r²SCAN gives SrCoOSe (space group P63mc) a formation energy of -1.8 eV/atom. HSE gives NbCoGe (space group F-43m) a theoretical least direct gap of 2.00 eV and a theoretical band gap with spin-orbit coupling of 1.61 eV. r2SCAN+rVV10 gives Hf3NV3 (space group No. 227) a volume of 15 Å³/atom. HSEsol gives Ba3SnO (space group P63/mmc) a theoretical band gap of 0.4 eV. r2SCAN+rVV10 gives Ag3IS3Te (space group No. 160) a hole mass (in the ab plane) of 4.4 m_e and a hole mass (along c) of 4.9 m_e. r²SCAN gives Co4PtZr (space group No. 216) a states at the Fermi level per eV per atom of its element (Zr 4d) of 0.75, a states at the Fermi level per eV per atom of its element (Co 3d) of 1.27 and a states at the Fermi level per eV per atom of its element (Pt 5d) of 0.55. r2SCAN+U predicts that SrCa7Mn6Ti2O24 (space group Amm2) has a quadrupole coupling size (Ti) of 19.1 MHz and a highest NQR line (Ti) of 4.09 MHz. LAK gives Ga2SeTe2 (space group No. 44) (remark: doubtful) an electron effective mass of 0.31 m_e. r2SCAN+rVV10 and r2SCAN predicts that CCl2Lu2 (space group No. 166) has a strongest infrared line of 357 cm-1, a strongest infrared line's intensity of 4401 km/mol, a total infrared intensity of 5741 km/mol and a highest polar longitudinal frequency of 590 cm-1. r2SCAN+rVV10 with HSE06 band edges predicts that Ba_Sn in Ba5SnTe6 (space group No. 12) (Δμ at the growth limit of lowest defect ΔHf) (remark: Its formation energy is below zero at every Fermi level, so either the crystal takes up this defect in bulk, or a competing phase that would limit it isn't listed) has a formation energy with Fermi level at valence band top (charge 0) of -0.27 eV. HISS gives GeSiW (space group No. 22) a density of states within about 0.2 eV of the Fermi level of 0.291 states/eV per atom. r²SCAN predicts that MgPdY2 (space group No. 123) has a field gradient Vzz (Pd) of -3.07 ×10²¹ V/m², a field gradient's asymmetry (Pd) of 0.00, a quadrupole coupling size (Pd) of 48.9 MHz and a highest NQR line (Pd) of 14.7 MHz.